Q: What does r2SCAN give for P4N6O in Pnnm, no. 58?
A: The unit cell volume is 286.8 Å³ and the number of formula units Z is 2.

Task: estimate the r2SCAN result for Nb2W2Mo3 in C2/m, no. 12.
Answer: unit cell volume (14 atoms) 228.2 Å³

Task: estimate the r2SCAN+rVV10 result for CsGa3S5 in P2_1/c, no. 14.
Answer: volume of the unit cell (Z = 4) 935.3 Å³

Task: estimate the r2SCAN result for YTiAl in P4/nmm, no. 129.
Answer: volume of the unit cell 136.5 Å³ and number of formula units Z 2